Simulation summary

crystal & space group & system & functional & calculated VBM–CBM gap [eV] \\
\hline
tetragonal MoPt$_{3}$ & I4/mmm & (100) face, t$_{film}$ = 5.8 Å & mBEEF & 0.00 \\
hexagonal RbVBr$_{3}$ & P6$_{3}$cm & - & HSE06 & 4.10 \\